{"compound": "SrCl2", "space_group": "No. 194", "method": "rev-vdW-DF2", "cell volume V (6 atoms) [Å³]": 146.6}
{"compound": "SnGe8Si3", "space_group": "No. 25", "method": "DFT-PBEsol", "cell volume V (12 atoms) [Å³]": 274.7, "volume per atom [Å³]": 22.89}